When Ca4IrN3 in P2_1/m, monoclinic is calculated with r2SCAN+rVV10, the spin polarization of the current (negative for minority spin) is 0.0 %, the rms group velocity of electrons at the Fermi energy is 9.17 10⁵ m/s, the minimum plasma energy ħω_p over all directions is 0.07 eV, the ρλ product is 37.3 10⁻¹⁶ Ω m², the (ρλ)_min (best transport axis) is 12.5 10⁻¹⁶ Ω m² and the maximum plasma frequency is 6.01 eV. We ran r2SCAN on Ca3La8Ni8 in R-3m, rhombohedral and found that its maximum atomic magnetic moment μ_max is 0.26 Bohr magnetons, its net magnetization is 0.00 T, its absolute spin polarisation at the Fermi level is 0.0 % and its magnetic energy difference ΔE = E_other − E_FM (lowest-energy other order) is -35 meV per magnetic atom.